InBiS2 (space group R3m) was studied in PBEsol, where its unit cell volume (hexagonal axes) equals 309.2 Å³ and its number of formula units Z equals 3.
Within r2SCAN, BaTaWO₆ (space group F-43m, No. 216) is found to have a unit cell volume (36 atoms) of 494.6 Å³.
Within PET-OMat-S (machine-learned potential), Ca₂IrCuN₂ (space group Pmmm, No. 47) is found to have a unit cell volume (6 atoms) of 97.58 Å³.
LiRbK₂OI₂ (space group I4mm, No. 107) was studied in SCAN+rVV10, where its unit cell volume equals 463.1 Å³ and its number of atoms in the cell equals 14.
Within r2SCAN, ScMg₂Sb (space group P4/mmm, No. 123) is found to have a unit cell volume (Z = 1) of 86.60 Å³ and a volume per atom of 21.65 Å³.
Within optB88-vdW, MoVIr₂ (space group P4/mmm, No. 123) is found to have a unit cell volume (Z = 1) of 58.00 Å³.
Within LDA, VP₄ (space group C2/c, No. 15) is found to have a unit cell volume (Z = 4) of 303.5 Å³.
Mg₂Zn₃S₅ (space group C2, No. 5) was studied in r2SCAN+D3(BJ)-ATM, where its unit cell volume equals 410.9 Å³ and its number of formula units Z equals 2.
FePd₆Au (space group P4/mmm, No. 123) was studied in r2SCAN, where its unit cell volume (8 atoms) equals 119.7 Å³.
Within PBEsol, Ge3SeTe2 (space group P3m1) is found to have a unit cell volume (6 atoms) of 148.2 Å³.
Within r2SCAN+rVV10, ThTe₄ (space group P2₁/m, No. 11) is found to have a unit cell volume of 383.6 Å³ and a number of atoms in the cell of 10.
Within PBEsol, ZnTe₅ (space group Pmna, No. 53) is found to have a unit cell volume of 331.1 Å³ and a number of formula units Z of 2.
ZrPt₂Se₆ (space group P-3m1, No. 164) was studied in rev-vdW-DF2, where its unit cell volume equals 206.5 Å³ and its number of formula units Z equals 1.
Within r2SCAN, NaCuTiS₃ (space group Cmcm, No. 63) is found to have a unit cell volume of 433.4 Å³ and a number of formula units Z of 4.
Within PET-OMat-S (machine-learned potential), In₂AlAs₂Sb (space group Imm2, No. 44) is found to have a unit cell volume (12 atoms) of 356.3 Å³ and a volume per atom of 29.69 Å³.
Within r2SCAN, In₄AlP₄Sb (space group Cm, No. 8) is found to have a unit cell volume of 527.1 Å³, a number of formula units Z of 2 and a volume per atom of 26.36 Å³.
Within BEEF-vdW, Pd₃Rh₄PtAg₄ (space group Cm, No. 8) is found to have a unit cell volume of 385.3 Å³ and a number of formula units Z of 2.
PbCl2-type SnCl₂ was studied in PBE+D3, where its unit cell volume (Z = 4) equals 313.2 Å³ and its volume per atom equals 26.10 Å³.
SnSTe (space group R3m) was studied in PBE, where its unit cell volume (hexagonal axes, Z = 3) equals 256.3 Å³ and its volume per atom equals 28.48 Å³.
Within r2SCAN, K₃ScSb₂O₆ (space group P-3m1, No. 164) is found to have a unit cell volume of 210.0 Å³ and a number of formula units Z of 1.
Within r2SCAN, CsPbCuF6 (space group Imma) is found to have a unit cell volume (Z = 4) of 632.9 Å³.
Cu₂Ga₄Te₇ (space group C2, No. 5) was studied in r2SCAN+rVV10, where its unit cell volume equals 740.7 Å³ and its number of formula units Z equals 2.
VRuRhGa (space group F-43m, No. 216) was studied in r2SCAN, where its unit cell volume (16 atoms) equals 215.4 Å³.
Within r2SCAN, Ba₂MgUO₆ (space group Fm-3m, No. 225) is found to have a unit cell volume of 588.9 Å³, a number of atoms in the cell of 40 and a volume per atom of 14.72 Å³.
CsRbK₂MgAs₂ (space group R3m, No. 160) was studied in PBEsol, where its unit cell volume (hexagonal axes) equals 871.2 Å³ and its number of atoms in the cell equals 21.
Rb (space group Im-3m) was studied in PBEsol, where its unit cell volume equals 172.3 Å³ and its number of atoms in the cell equals 2.
SrCuP (space group P63/mmc) was studied in HSE06, where its unit cell volume equals 125.4 Å³, its number of atoms in the cell equals 6 and its volume per atom equals 20.90 Å³.
Within r2SCAN+D4, Lu(OH)₂Cl (space group P2₁/m, No. 11) is found to have a unit cell volume (Z = 2) of 136.1 Å³ and a volume per atom of 11.34 Å³.
Within PBEsol, GeBiTe2 (space group C2/m) is found to have a unit cell volume (32 atoms) of 924.6 Å³.
Within rSCAN, Hf₆PtAl₂ (space group P-62m, No. 189) is found to have a unit cell volume of 180.1 Å³ and a number of formula units Z of 1.
MgZrNi₂Bi₂ (space group I-42d, No. 122) was studied in PET-OMat-S (machine-learned potential), where its unit cell volume equals 490.1 Å³ and its number of atoms in the cell equals 24.
CuNb₃O₈ (space group P2₁/c, No. 14) was studied in SCAN, where its unit cell volume equals 552.0 Å³, its number of formula units Z equals 4 and its volume per atom equals 11.50 Å³.